[HSE06] spinel Dy2CdS4 (remark: 4f levels left out): calculated smallest valence-to-conduction band separation at the same k-point = 2.02 eV; vs experimental value: band gap 2.5 eV (spinel)
[r2SCAN] YIr2In intermetallic [P63/mmc], [1-100] axis strained by +4.5%, remaining dimensions unchanged: total energy per atom referenced to zero strain = 23.57 meV/atom, uniaxial stress (+ tensile, − compressive) = 8.188 GPa
[r2SCAN+SOC] BaNbS3 [Pm-3m], +1% biaxial strain in the (001) plane: density of states within about 0.2 eV of the Fermi energy = 0.285 states/eV per atom, total energy per atom referenced to zero strain = 2.327 meV/atom, mean biaxial stress (tension positive) = 1.654 GPa
[r2SCAN] Ti3CoRh2 intermetallic [P4/mmm]: PDOS(E_F) of titanium 3d orbitals per eV per atom of Ti = 1.10, PDOS(E_F) of cobalt 3d orbitals per eV per atom of Co = 0.26, PDOS(E_F) of rhodium 4d orbitals per eV per atom of Rh = 0.67